When Tm3N2S (P-3m1) is calculated with linear response in r2SCAN, the electron-phonon coupling constant is 0.26.
When HfNb5Ta2 (P4/mmm, tetragonal) is calculated with linear response in r2SCAN, the electron-phonon coupling constant is 1.66.
When Sc2Se3Y (P-3m1, trigonal) is calculated with linear response in PBEsol, the electron-phonon coupling constant is 0.87.
We ran linear response in r2SCAN on Ir9Si5 (P-3m1, trigonal) and found that its electron-phonon coupling constant is 0.53.